Ca7Rh20B14 (space group Fmmm, no. 69) was studied in r2SCAN meta-GGA, where its ⟨V_Bader⟩(Ca) equals 12.5 Å³, its ⟨V_Bader⟩(Rh) equals 17.0 Å³ and its ⟨V_Bader⟩(B) equals 8.0 Å³.
Within r2SCAN meta-GGA, Ba2MgPt4Ge3 (space group P-4m2) is found to have an ωp of 4.04 eV, a r.m.s. Fermi speed of 4.68 ×10⁵ m/s, a resistivity–mean free path product (ρλ) of 15.6 ×10⁻¹⁶ Ω m², a minimum plasma frequency of 3.31 eV, a maximum plasma energy ħω_p of 4.36 eV and a ρ × λ (best axis) of 13.6 ×10⁻¹⁶ Ω m².
MgHgSi2P4 (space group I-4) was studied in r2SCAN meta-GGA, where its m*_DOS (electrons) equals 0.50 mₑ, its effective density of states in the conduction band at 300 K equals 8.9e+18 cm⁻³, its energy of the next conduction band above the lowest one equals 0.11 eV, its mh* equals 0.81 mₑ, its hole DOS effective mass equals 1.8 mₑ and its Nv at 300 K equals 5.9e+19 cm⁻³.
Within HSE06 + SOC, n-type conduction in strontium trisulfide (space group P-421m, no. 113) is found to have a thermoelectric power at 300 K and a carrier density of 1e+18 cm⁻³ of -502 uV/K, a thermoelectric power at 300 K and a carrier density of 1e+19 cm⁻³ of -307 uV/K, a thermoelectric power at 300 K and a carrier density of 1e+20 cm⁻³ of -137 uV/K and a thermoelectric power at 300 K and a carrier density of 1e+21 cm⁻³ of -65 uV/K.
Within r2SCAN meta-GGA, Sr2Au6Al3 (space group R-3c, no. 167) is found to have an interband imaginary permittivity ε″ at 0.5 eV of 88, an interband imaginary permittivity ε″ at 0.75 eV of 56, an interband imaginary permittivity ε″ at 1 eV of 43, an interband imaginary permittivity ε″ at 1.25 eV of 34, an interband imaginary permittivity ε″ at 1.5 eV of 26 and an interband imaginary permittivity ε″ at 2 eV of 15.
Within r2SCAN meta-GGA, PbSiGe2 (space group C2/m, no. 12) (remark: without LO-TO splitting) is found to have a highest Γ-point phonon frequency of 375 1/cm.
Within r2SCAN meta-GGA, Pm2MgTiO6 (space group P21/c, no. 14) (remark: 4f levels left out) is found to have an E_above_hull of 0.0 meV per atom and a density of 6.45 g/cm3.
Mn2Si2O7 (space group C2/m, no. 12) was studied in r2SCAN + SOC, where its m_orb(Mn) for M ∥ [3 0 −4] equals -0.026 μ_B.
RbCrTe2 (space group P-3m1, no. 164) was studied in HSE06 hybrid DFT, where its calculated smallest direct gap equals 1.63 eV and its calculated band gap with SOC equals 0.63 eV.
ThZn2 (space group P6/mmm, no. 191) was studied in r2SCAN meta-GGA, where its volume-normalised absorption cross-section of a small spherical particle in water over 400–700 nm equals 18 μm²/μm³ and its volume-normalised absorption cross-section of a small spherical particle in water over 700–1350 nm equals 4.2 μm²/μm³.
Within r2SCAN meta-GGA, TbMn6Ge6 (space group P6/mmm) is found to have a bulk modulus of 133 GPa.
UCoSbH2 (space group P63/mmc, no. 194) was studied in r2SCAN meta-GGA, where its volume equals 13.4 A^3/atom.